First-principles data

According to r2SCAN+U, BaAg2CuF6 (space group P2_1/c, #14) has an electrons per atom (filled shells, F 2p) of 5.8 and a band centre from the valence band top (filled shells, F 2p) of -3.80 eV.
At the r²SCAN level, BaMoCoP2 (space group I-4m2, #119) shows an electrons per atom (filled shells, P 3p) of 4.0 and a band centre from the Fermi level (filled shells, P 3p) of -3.95 eV.
At the r²SCAN level, Sc2IrGe (space group P21/m) shows an electrons per atom (filled shells, Ge 4p) of 3.3 and a band centre from the Fermi level (filled shells, Ge 4p) of -2.81 eV.
According to r2SCAN+rVV10, LaSiTe3 (space group P2_1/c, #14) has an electrons per atom (filled shells, La 5d) of 1.8, an electrons per atom (filled shells, La 4f) of 0.2, a band centre from the valence band top (filled shells, La 4f) of -1.20 eV, an electrons per atom (filled shells, Si 3p) of 2.6, an electrons per atom (filled shells, Te 5s) of 1.7 and a band centre from the valence band top (filled shells, Te 5s) of -10.54 eV.
At the r²SCAN level, BaPt2Sb2 (space group P4/nmm, #129) shows an electrons per atom (filled shells, Sb 5p) of 3.6 and a band centre from the Fermi level (filled shells, Sb 5p) of -3.69 eV.
At the r2SCAN+rVV10 level, La4InTe2Se (space group P2/m, #10) shows an electrons per atom (filled shells, In 5p) of 2.2, a band centre from the Fermi level (filled shells, In 5p) of -0.87 eV, an electrons per atom (filled shells, Te 5s) of 1.6, a band centre from the Fermi level (filled shells, Te 5s) of -12.00 eV, an electrons per atom (filled shells, Te 5p) of 4.4 and a band centre from the Fermi level (filled shells, Te 5p) of -3.71 eV.
According to r²SCAN, La3NiAg (space group C2/m, #12) has an electrons per atom (filled shells, Ag 4d) of 9.7 and a band centre from the Fermi level (filled shells, Ag 4d) of -5.13 eV.
At the r²SCAN level, CaYGa3 (space group Cmcm, #63) shows an electrons per atom (filled shells, Y 4d) of 1.9, a band centre from the Fermi level (filled shells, Y 4d) of -1.66 eV, an electrons per atom (filled shells, Ga 4s) of 1.1, a band centre from the Fermi level (filled shells, Ga 4s) of -6.55 eV, an electrons per atom (filled shells, Ga 4p) of 2.6 and a band centre from the Fermi level (filled shells, Ga 4p) of -2.16 eV.
According to r²SCAN, LaIr2Sb2 (space group P4/nmm, #129) has an electrons per atom (filled shells, La 5d) of 2.2, a band centre from the Fermi level (filled shells, La 5d) of -2.64 eV, an electrons per atom (filled shells, La 4f) of 0.2, a band centre from the Fermi level (filled shells, La 4f) of -1.86 eV, an electrons per atom (filled shells, Ir 5d) of 8.2 and a band centre from the Fermi level (filled shells, Ir 5d) of -2.98 eV.
According to r2SCAN+rVV10, RbLiSr2I6 (space group R3, #146) has an electrons per atom (filled shells, Rb 4p) of 6.0, a band centre from the valence band top (filled shells, Rb 4p) of -9.51 eV, an electrons per atom (filled shells, I 5p) of 5.7 and a band centre from the valence band top (filled shells, I 5p) of -0.89 eV.
According to r²SCAN, LiCaP (space group Pnma, #62) has an electrons per atom (filled shells, P 3p) of 5.0 and a band centre from the valence band top (filled shells, P 3p) of -1.70 eV.
According to r²SCAN, LuRuO4 (space group P2_1/c, #14) has an electrons per atom (filled shells, Lu 5d) of 1.1, a band centre from the valence band top (filled shells, Lu 5d) of -3.51 eV, an electrons per atom (filled shells, Lu 4f) of 14, a band centre from the valence band top (filled shells, Lu 4f) of -2.28 eV, an electrons per atom (filled shells, Ru 4d) of 5.6 and a band centre from the valence band top (filled shells, Ru 4d) of -4.15 eV.